Computed values

[PET-OMat-S (machine-learned potential)] GeSiSb2O (Cc): conventional cell volume (Z = 4) = 511.8 Å³, volume per atom = 25.59 Å³
[HSE06] tritungsten carbide (W₃C) (Pnma, no. 62): conventional cell volume (Z = 4) = 206.0 Å³, volume per atom = 12.87 Å³
[PBE] In1 N2 Y1 (P4/mmm, no. 123): conventional cell volume = 56.87 Å³, number of formula units Z = 1
[HSE06] NaFeO2 (P213): conventional cell volume = 469.1 Å³, number of formula units Z = 8